{"compound": "CaZrN2", "space_group": "R-3m", "method": "r2SCAN, with polar phonons by Feynman's polaron", "phonon-renormalised electron mass (Fröhlich polaron) [m0]": 0.360}
{"compound": "AlTlO₂", "space_group": "R32", "method": "r2SCAN, with polar phonons by Feynman's polaron", "phonon-renormalised electron mass (Fröhlich polaron) [m0]": 1.055, "hole large-polaron effective mass [m0]": 4.051}